Simulation summary

r2SCAN, harmonic, at constant volume predicts that LiCaAl3N4 (lithium calcium aluminum nitride) (I4_1/a, no. 88) (element: Ca) has a harmonic heat capacity at 298 K by r2SCAN of 149.4 J/(mol K).
PBEsol+DMFT predicts that Nb2CSb MAX phase (P63/mmc) has an electronic heat capacity coefficient γ of 7.388 mJ/(mol K²).